According to DFT-r2SCAN, IrPTe [P2_1/c] has a dE_g/dP of 15.2 meV/GPa, a computed V(dE_g/dV) of -2.32 eV, a computed change in the smallest direct energy gap per unit volumetric strain of -2.53 eV and an inverse volume compressibility of 153 GPa. According to DFT-r2SCAN, SrZrSi2O7 [P21/c] (at 600 K) has a cubic-to-harmonic force ratio in percent at classical thermal displacements of 19, a four-phonon percentage of the total scattering rate of heat-carrying phonons of 16 and a percentage contribution of tunneling to thermal conductivity of 35. At the SevenNet-l3i5 (machine-learned potential) level, MoFe2Pt [I-4m2] shows a minimum optical phonon frequency ω_min at the Γ point (imaginary modes negative) of -113.9 cm^-1. At the DFT-r2SCAN level, rutile HfO2 [P4_2/mnm] (at 2.5 GPa) shows a computed band gap of 4.6 eV. Measurements on HfO2 (monoclinic, P21/c) at ambient pressure find a band gap of 5.7 eV. At the DFT-HSE06 level, C5H8N2S [Cmcm] shows a computed band gap of 4.1 eV. According to EAM (force field), Ti6AuPd [Pm-3] has a shear modulus (VRH average) of 17.45 GPa, a Hill Young's modulus EH of 49.71 GPa, an elastic stiffness constant C11 of 205.1 GPa, an elastic stiffness constant C12 of 62.32 GPa, an elastic stiffness constant C44 of 2.85 GPa and a Voigt-Reuss-Hill Poisson ratio ν_VRH of 0.425. At the r2SCAN+rVV10 level, Ba2GeSe2S2 [P2_1/m] shows a shortest Ge–S distance of 2.21 Å, a shortest Ge–Se distance of 2.33 Å and a shortest Ba–S distance of 3.08 Å. According to DFT-r2SCAN, ThCo2Sn2 [P4/nmm] has a calculated density of 9.78 g/cc, an energy relative to competing phases of 93 meV/atom, a cohesive energy per atom of 4.61 eV atom⁻¹ and a density of states at the Fermi level of 0.58 per eV per atom.